Computed values

Task: estimate the r2SCAN result for CrB-type strontium monosilicide(001) surface (outermost layer SrSi, subsurface SrSi).
Answer: surface energy γ 0.60 J/m²